Calculated properties

crystal; symmetry; functional; CIELAB lightness L*; redness (a*); b* coordinate in CIELAB colour space; C*
Ni3Zn2Sn2; R3m; r2SCAN meta-GGA; 73; 0.00; 5; 5
intermetallic Ca2Ag4ZnGa3; P-4m2; r2SCAN meta-GGA; 91; -1; 6; 6